Q: What does r2SCAN meta-GGA give for EuAu$_2$Ge$_2$ (I4/mmm)?
A: The magnetization M is 0.00 Bohr magnetons per atom.